Simulation summary

| compound | symmetry | theory | result |
|---|---|---|---|
| CaGe3S4 | Pm | r2SCAN+rVV10 shifted to the HSE06 gap | n(589 nm) at 19° from the a axis 3.51; refractive index (589 nm, 21° from c) 3.84; refractive index along the b axis at 589 nm 4.54 |
| BaPb2Ti2O7 | R32 | r2SCAN shifted to the HSE06 gap + spin-orbit coupling | refractive index perpendicular to the c axis at 589 nm 2.09; refractive index along the c axis at 589 nm 1.96 |
| C12H10Cl2HgN4 | P-1 | r2SCAN+rVV10 shifted to the HSE06 gap | refractive index (589 nm, 21° from c) 1.77; principal refractive index at 589 nm (48° from b) 1.88; n(589 nm) at 37° from the a axis 1.98 |
| Cu2NiO3 | Pmmn | r2SCAN+U shifted to the HSE06 gap | refractive index at 589 nm for light polarized along a 3.26; refractive index along the b axis at 589 nm 2.54; refractive index along the c axis at 589 nm 2.31 |